Simulation summary

Task: estimate the r2SCAN result for BaAsTeO6 (space group P312).
Answer: N_5d(EF) of Ba in states/(eV·Ba atom) 0.055, N_4s(EF) of As in states/(eV·As atom) 0.023, N_4p(EF) of As in states/(eV·As atom) 0.005, N_5s(EF) of Te in states/(eV·Te atom) 0.80, N_5p(EF) of Te in states/(eV·Te atom) 0.006 and N_2p(EF) of O in states/(eV·O atom) 0.28

Q: What does r2SCAN give for BaY₂In₂ (space group P4/mbm)?
A: The N_5d(EF) of Ba in states/(eV·Ba atom) is 0.64, the N_4d(EF) of Y in states/(eV·Y atom) is 0.98, the N_5s(EF) of In in states/(eV·In atom) is 0.046 and the N_5p(EF) of In in states/(eV·In atom) is 0.48.

Task: estimate the r2SCAN result for BaAuZn (space group P6̄m2).
Answer: N_5d(EF) of Ba in states/(eV·Ba atom) 0.97, N_5d(EF) of Au in states/(eV·Au atom) 0.056 and N_3d(EF) of Zn in states/(eV·Zn atom) 0.005

Task: estimate the r2SCAN result for Cu₂FeAl (space group P4/mmm).
Answer: N_3d(EF) of Cu in states/(eV·Cu atom) 0.12, N_3d(EF) of Fe in states/(eV·Fe atom) 1.24 and N_3p(EF) of Al in states/(eV·Al atom) 0.20

Q: What does r2SCAN give for Cr₂C (dichromium carbide) (space group Pnnm)?
A: The N_3d(EF) of Cr in states/(eV·Cr atom) is 0.39 and the N_2p(EF) of C in states/(eV·C atom) is 0.059.

Task: estimate the r2SCAN result for Sr₅Pb₄ (space group Pnma).
Answer: N_4d(EF) of Sr in states/(eV·Sr atom) 0.49, N_6s(EF) of Pb in states/(eV·Pb atom) 0.007 and N_6p(EF) of Pb in states/(eV·Pb atom) 0.89

Task: estimate the r2SCAN result for ScHfNi (space group Pnma).
Answer: N_3d(EF) of Sc in states/(eV·Sc atom) 0.67, N_5d(EF) of Hf in states/(eV·Hf atom) 0.55 and N_3d(EF) of Ni in states/(eV·Ni atom) 0.24

Task: estimate the r2SCAN result for CaMg₂Cu₂Sn₂ (space group R3̄m).
Answer: N_3d(EF) of Ca in states/(eV·Ca atom) 0.31, N_3d(EF) of Cu in states/(eV·Cu atom) 0.052, N_5s(EF) of Sn in states/(eV·Sn atom) 0.007 and N_5p(EF) of Sn in states/(eV·Sn atom) 0.26

Q: What does r2SCAN give for Ir₂SnGe (space group P2₁/c)?
A: The N_5d(EF) of Ir in states/(eV·Ir atom) is 0.42, the N_5s(EF) of Sn in states/(eV·Sn atom) is 0.047, the N_5p(EF) of Sn in states/(eV·Sn atom) is 0.23, the N_4s(EF) of Ge in states/(eV·Ge atom) is 0.048 and the N_4p(EF) of Ge in states/(eV·Ge atom) is 0.21.

Task: estimate the r2SCAN result for Hf₄AgSi₄ (space group C2/m).
Answer: N_5d(EF) of Hf in states/(eV·Hf atom) 0.56, N_4d(EF) of Ag in states/(eV·Ag atom) 0.083 and N_3p(EF) of Si in states/(eV·Si atom) 0.093

Task: estimate the r2SCAN result for Co3Ir2 (space group R-3m).
Answer: N_3d(EF) of Co in states/(eV·Co atom) 1.04 and N_5d(EF) of Ir in states/(eV·Ir atom) 0.75

Task: estimate the r2SCAN result for Rh₅Pt₆Cu (space group Immm).
Answer: N_4d(EF) of Rh in states/(eV·Rh atom) 1.74, N_5d(EF) of Pt in states/(eV·Pt atom) 1.03 and N_3d(EF) of Cu in states/(eV·Cu atom) 0.36

Task: estimate the r2SCAN result for Sc₃Mg₃Pd₂Pt (space group P6̄2m).
Answer: N_3d(EF) of Sc in states/(eV·Sc atom) 1.17, N_4d(EF) of Pd in states/(eV·Pd atom) 0.11 and N_5d(EF) of Pt in states/(eV·Pt atom) 0.12

Q: What does r2SCAN give for Sc2NiRh3 (space group R-3m)?
A: The N_3d(EF) of Sc in states/(eV·Sc atom) is 0.51, the N_3d(EF) of Ni in states/(eV·Ni atom) is 0.85 and the N_4d(EF) of Rh in states/(eV·Rh atom) is 0.60.

Task: estimate the r2SCAN result for La₄Pd₃Cu (space group Pmm2).
Answer: N_5d(EF) of La in states/(eV·La atom) 1.14, N_4f(EF) of La in states/(eV·La atom) 0.11, N_4d(EF) of Pd in states/(eV·Pd atom) 0.12 and N_3d(EF) of Cu in states/(eV·Cu atom) 0.088

Task: estimate the r2SCAN result for TaNbZn (space group Cmmm).
Answer: N_5d(EF) of Ta in states/(eV·Ta atom) 0.47, N_4d(EF) of Nb in states/(eV·Nb atom) 0.88 and N_3d(EF) of Zn in states/(eV·Zn atom) 0.014

Task: estimate the r2SCAN result for Ag₇SiF₁₂ (space group R3̄).
Answer: N_4d(EF) of Ag in states/(eV·Ag atom) 0.43, N_3p(EF) of Si in states/(eV·Si atom) 0.001 and N_2p(EF) of F in states/(eV·F atom) 0.13

Q: What does r2SCAN give for NbFePt₄ (space group C2/m)?
A: The N_4d(EF) of Nb in states/(eV·Nb atom) is 0.73, the N_3d(EF) of Fe in states/(eV·Fe atom) is 0.75 and the N_5d(EF) of Pt in states/(eV·Pt atom) is 0.31.

Task: estimate the r2SCAN result for Mn₂Pd₈Te (space group Immm).
Answer: N_3d(EF) of Mn in states/(eV·Mn atom) 0.13, N_4d(EF) of Pd in states/(eV·Pd atom) 0.26, N_5s(EF) of Te in states/(eV·Te atom) 0.042 and N_5p(EF) of Te in states/(eV·Te atom) 0.55

Task: estimate the r2SCAN result for RuIrGaGe (space group F4̄3m).
Answer: N_4d(EF) of Ru in states/(eV·Ru atom) 0.19, N_5d(EF) of Ir in states/(eV·Ir atom) 0.12, N_4s(EF) of Ga in states/(eV·Ga atom) 0.026, N_4p(EF) of Ga in states/(eV·Ga atom) 0.034, N_4s(EF) of Ge in states/(eV·Ge atom) 0.047 and N_4p(EF) of Ge in states/(eV·Ge atom) 0.027

Task: estimate the r2SCAN result for Ni₃Ir (space group Pm3̄m).
Answer: N_3d(EF) of Ni in states/(eV·Ni atom) 1.28 and N_5d(EF) of Ir in states/(eV·Ir atom) 1.25

Task: estimate the r2SCAN result for Ti₅MnCo₄ (space group P4/mmm).
Answer: N_3d(EF) of Ti in states/(eV·Ti atom) 0.57, N_3d(EF) of Mn in states/(eV·Mn atom) 0.27 and N_3d(EF) of Co in states/(eV·Co atom) 0.20

Task: estimate the r2SCAN result for CaRh2Ga2 (space group P4/mbm).
Answer: N_3d(EF) of Ca in states/(eV·Ca atom) 0.17, N_4d(EF) of Rh in states/(eV·Rh atom) 0.35, N_4s(EF) of Ga in states/(eV·Ga atom) 0.027 and N_4p(EF) of Ga in states/(eV·Ga atom) 0.27

Q: What does r2SCAN give for Ba5Zn4In (space group P4/mmm)?
A: The N_5d(EF) of Ba in states/(eV·Ba atom) is 0.80, the N_3d(EF) of Zn in states/(eV·Zn atom) is 0.005, the N_5s(EF) of In in states/(eV·In atom) is 0.046 and the N_5p(EF) of In in states/(eV·In atom) is 0.79.